DFT results

compound, space group, theory, average QTAIM charge of Cs [e], average QTAIM charge of Rb [e], average QTAIM charge of Si [e], average QTAIM charge of Se [e], average QTAIM charge of S [e]
CsRbSiSe2S, No. 12, r²SCAN+rVV10, 0.80, 0.82, 2.44, -1.32, -1.43